DFT results

r2SCAN+rVV10 gives SnO(001) [P4/nmm] with a Ta₃N₅(110) [Cmcm] overlayer a work of separation of 0.542 J/m², a minimum interfacial distance of 2.95 Å and an interfacial dipole shift of 0.631 eV.
r2SCAN+rVV10 predicts that La₂O₃(0001) [P3̄m1] with a SrMg₂Sb₂(0001) [P3̄m1] overlayer has a work of separation of 1.09 J/m², a minimum interfacial distance of 2.02 Å and an interfacial dipole shift of 0.597 eV.
r2SCAN+rVV10 gives HfZrO₄(001) [P1̄] [baddeleyite (001)] with a Lu₂O₃(100) [Ia3̄] overlayer a work of separation of 1.93 J/m², a minimum interfacial distance of 2.07 Å and an interfacial dipole shift of -0.01 eV.
r2SCAN+rVV10 predicts that BaMg₂P₂(0001) [P3̄m1] with a NiMnSb(111) [F4̄3m] overlayer (remark: this method failed a lab check: work of separation) has a work of separation of 2.03 J/m².
r2SCAN+rVV10 predicts that ZnPdF₆(011̄2) [R3̄] with a TiRu(110) [Pm3̄m] overlayer (remark: this method failed a lab check: work of separation) has a work of separation of 4.80 J/m².
r2SCAN+rVV10 gives Cu₂O(110) [Pn3̄m] with a ZnGa₂O₄(110) [Fd3̄m] overlayer a work of separation of 1.15 J/m², a minimum interfacial distance of 1.88 Å and an interfacial dipole shift of 0.01 eV.
r2SCAN+rVV10 predicts that R-3c Al2O3(01-12) on R-3m CdCN2(01-12) has a work of separation of 1.04 J/m², a minimum interfacial distance of 1.98 Å and an interfacial dipole shift of 0.996 eV.
r2SCAN+rVV10 predicts that P63/mmc MoSe2(0001) on I-4m2 KGa3(110) has a work of separation of 0.39 J/m², a minimum interfacial distance of 3.15 Å and an interfacial dipole shift of 1.39 eV.
r2SCAN+rVV10 predicts that HgCdTe₂(100) [P4̄m2] [zincblende (110)] with a GeO₂(100) [P4₂/mnm] overlayer has a work of separation of 0.329 J/m², a minimum interfacial distance of 2.50 Å and an interfacial dipole shift of 0.685 eV.
r2SCAN+rVV10 predicts that Si(100) [Fd3̄m] with a ThOS(001) [P4/nmm] overlayer has a work of separation of 0.948 J/m², a minimum interfacial distance of 2.25 Å and an interfacial dipole shift of -0.364 eV.
r2SCAN+rVV10 predicts that MgB₂(101̄0) [P6/mmm] with a Nb₅Si₃(110) [I4/mcm] overlayer has a work of separation of 4.87 J/m², a minimum interfacial distance of 2.11 Å and a CPD of -0.71 eV.
r2SCAN+rVV10 gives Al3Sc(111) on TaSi2(0001) (C40 structure) a work of separation of 3.37 J/m², an adhesion energy W_ad (capped at twice the metal's surface energy) of 3.00 J/m², a contact angle θ of 0 degrees and an interfacial separation of 2.20 Å.
r2SCAN+rVV10 predicts that ZrS(001) [P4/nmm] with a Pd(100) [Fm3̄m] overlayer has a work of separation of 2.30 J/m², a minimum interfacial distance of 2.29 Å and a CPD of 1.89 eV.
r2SCAN+rVV10 predicts that ZnO(101̄0) [P6₃mc] with a NaRhO₂(0001) [R3̄m] overlayer has a work of separation of 1.16 J/m², a minimum interfacial distance of 2.39 Å and an interfacial dipole shift of -2.64 eV.
r2SCAN+rVV10 gives Si(100) [Fd3̄m] with a WO₃(001) [P4/nmm] overlayer a work of separation of 2.52 J/m², a minimum interfacial distance of 1.68 Å and an interfacial dipole shift of 1.25 eV.
r2SCAN+rVV10 gives AgCuS(110) [Cmcm] with a TmMg(110) [Pm3̄m] overlayer (remark: this method failed a lab check: work of separation) a work of separation of 2.38 J/m².
r2SCAN+rVV10 predicts that CuAu(101) on a Mo₂N(001) substrate has a work of separation of 2.89 J/m², an adhesion energy W_ad (capped at twice the metal's surface energy) of 2.81 J/m², a contact angle θ of 0 degrees and an interfacial separation of 2.17 Å.
r2SCAN+rVV10 predicts that CdS(112̄0) [P6₃mc] with a Sc₂O₃(100) [Ia3̄] overlayer has a work of separation of 1.02 J/m², a minimum interfacial distance of 2.10 Å and an interfacial dipole shift of -1.26 eV.
r2SCAN+rVV10 predicts that TaS₂(0001) [P6₃/mmc] with a Sc₂C(0001) [P3̄m1] overlayer has a work of separation of 4.40 J/m², a minimum interfacial distance of 2.68 Å and a CPD of -1.89 eV.
r2SCAN+rVV10 gives BaSnO₃(110) [Pm3̄m] with a LiC(101) [Immm] overlayer a work of separation of 1.22 J/m², a minimum interfacial distance of 1.80 Å and an interfacial dipole shift of -1.05 eV.
r2SCAN+rVV10 gives P6422 TaSi2(0001) on P63/mmc WS2(0001) (remark: this method failed a lab check: work of separation) a work of separation of 0.68 J/m².
r2SCAN+rVV10 gives Cd(0001) on a PdSi(011) substrate a work of separation of 1.42 J/m², an adhesion energy W_ad (capped at twice the metal's surface energy) of 0.92 J/m², a contact angle θ of 0 degrees and an interfacial separation of 2.02 Å.
r2SCAN+rVV10 gives SrMg₂Bi₂(0001) [P3̄m1] with an As₂Se₃(010) [P2₁/c] overlayer a work of separation of 0.58 J/m², a minimum interfacial distance of 2.67 Å and an interfacial dipole shift of 0.41 eV.
r2SCAN+rVV10 gives BaO₂(110) [I4/mmm] with a MoO₂(100) [P4₂/mnm] overlayer (remark: this method failed a lab check: work of separation) a work of separation of 0.59 J/m².
r2SCAN+rVV10 predicts that BeSe(110) [F4̄3m] with a SnSe(010) [Cmcm] overlayer has a work of separation of 0.25 J/m², a minimum interfacial distance of 3.45 Å and an interfacial dipole shift of 0.04 eV.
r2SCAN+rVV10 gives Al3Sc(111) on Ti-ended Ti2GaC(0001) (211 MAX structure) a work of separation of 3.67 J/m², an adhesion energy W_ad (capped at twice the metal's surface energy) of 3.00 J/m², a contact angle θ of 0 degrees and an interfacial separation of 2.46 Å.
r2SCAN+rVV10 gives Cu₃TaS₄(110) [P4̄3m] with a ZnTe(110) [F4̄3m] overlayer a work of separation of 0.57 J/m², a minimum interfacial distance of 2.34 Å and an interfacial dipole shift of -0.69 eV.
r2SCAN+rVV10 gives CaMnO₃(010) [Pnma] with a ZnS(100) [F4̄3m] overlayer a work of separation of 1.47 J/m², a minimum interfacial distance of 2.02 Å and an interfacial dipole shift of -0.965 eV.
r2SCAN+rVV10 gives P21/c MoO2(100) on P-6m2 WC(11-20) a work of separation of 3.11 J/m², a minimum interfacial distance of 1.96 Å and a CPD of -0.438 eV.
r2SCAN+rVV10 gives NdS(100) [Fm3̄m] with a ScAl₃(100) [Pm3̄m] overlayer a work of separation of 1.99 J/m², a minimum interfacial distance of 2.64 Å and a CPD of 1.22 eV.
r2SCAN+rVV10 gives HfSi(110) [Pnma] with a Sn(110) [I4₁/amd] overlayer, lattice match 4 a work of separation of 1.78 J/m², a minimum interfacial distance of 2.70 Å and a CPD of 0.686 eV.
r2SCAN+rVV10 predicts that HfO₂(110) [Pca2₁] with a BaTiO₃(110) [P4mm] overlayer has a work of separation of 1.90 J/m², a minimum interfacial distance of 1.83 Å and an interfacial dipole shift of -0.08 eV.